Simulation summary

R-3m KLaTe2(11-20) on C2/c Bi2Se3O10(110) / r²SCAN+rVV10 with HSE06 band edges / E_v(KLaTe2) - E_v(Bi2Se3O10): 2.46 eV / E_c(KLaTe2) - E_c(Bi2Se3O10): -0.278 eV
TaNb2Mo2 (Cmcm) / DFT (r2SCAN) / mean Bader charge on tantalum atoms: 0.38 e / mean Bader charge on niobium atoms: 0.42 e / mean Bader charge on molybdenum atoms: -0.61 e
Sn2TeSe6 (C2/m, No. 12) / HSE06 with spin–orbit coupling / undoped electrical conductivity over relaxation time along the best-conducting direction at room temperature: 4.6e-05 ×10¹⁸ per Ω m s / undoped electrical conductivity over relaxation time along the best-conducting direction at 600 K: 0.037 ×10¹⁸ per Ω m s / undoped electrical conductivity over relaxation time along the best-conducting direction at 900 K: 0.42 ×10¹⁸ per Ω m s / intrinsic conductivity per relaxation time σ/τ at room temperature along the second most conductive axis: 3e-05 ×10¹⁸ per Ω m s / intrinsic conductivity per relaxation time σ/τ at 600 K along the second most conductive axis: 0.031 ×10¹⁸ per Ω m s / intrinsic conductivity per relaxation time σ/τ at 900 K along the second most conductive axis: 0.41 ×10¹⁸ per Ω m s
Rb2KAg9Au6 (Cmmm, No. 65) / DFT (r2SCAN) / bulk elastic modulus: 67 GPa
Sc2PdGa (Fm-3m, No. 225) / DFT (r2SCAN) / number of 4p electrons per gallium atom in filled states: 2.8 / occupied Ga 4p band centre relative to E_F: -2.32 eV
ilmenite NiTiO3 (R-3), start: r²SCAN / G0W0@r²SCAN / r2SCAN+G0W0 band gap: 3.71 eV / G0W0/r2SCAN lowest spin-allowed direct bandgap: 3.72 eV / CBM exchange splitting ΔE_ex (G₀W₀/r²SCAN): 0.00 eV / energy separation between the spin-up and spin-down valence band maxima in single-shot GW starting from r2SCAN: 0.00 eV
SiO2 (silica) (P2/c, No. 13) / DFT (r2SCAN) / hole effective mass along the c axis: 4.9 m_e / hole effective mass along the b axis: 15 m_e / hole effective mass perpendicular to the bc plane: 28 m_e
PbHfxGe1−xO3 (x = 0.75)/strontium zirconate heterojunction, pseudomorphic on SrZrO3(001) / a dielectric-dependent hybrid with spin–orbit coupling (remark: this method failed a lab check: barrier for electrons) / E_c(SrZrO3) - E_c(PbHf0.75Ge0.25O3): 1.322 eV
NbO(N2H6)F5·H2O (Pnma, No. 62) / r²SCAN+rVV10 / effective mass of electrons: 23.00 m_e
NaP15 (P-1), electrons / HSE06 with spin–orbit coupling / maximum PF/τ at room temperature: 8.1 ×10¹⁰ W/(m K² s) / maximum PF/τ at 600 K: 18 ×10¹⁰ W/(m K² s) / maximum PF/τ at 900 K: 28 ×10¹⁰ W/(m K² s)
K2ThSnSeS3 (Pm, No. 6) / PET-OMat-S (machine-learned potential) / volume: 29.5 A^3/atom
Ba4SrMgN2Bi2 (Cmmm, No. 65) / AM05 / formation energy per atom: -0.91 eV/atom
Sr4Au9Al13 (P-6m2, No. 187) / DFT (r2SCAN) / ε_2^inter(3 eV): 11 / ε_2^inter(5 eV): 4.8
CsCeZnSe2S (Cmcm, No. 63) / DFT (r2SCAN) / net magnetic moment μ: 0.00 μB per atom
Ga2TeS4 (I4/m), at 600 K / r²SCAN+rVV10 / cubic anharmonic force as a percentage of the harmonic force at classical thermal displacements: 23 / percentage contribution of four-phonon processes to the scattering of heat-carrying phonons: 12 / wave-like tunneling share of κ_L in percent: 6
ordered Mg0.5Zn0.5O (Pmc2_1, No. 26), point defect F_O, crystallographic site 2a located at 0, 0.16, 0.62 / r²SCAN with HSE06 band edges (remark: further charges may be stable) / (0/+1) donor level above the valence band: 3.77 eV / (0/+1) donor level below the conduction band: 0.08 eV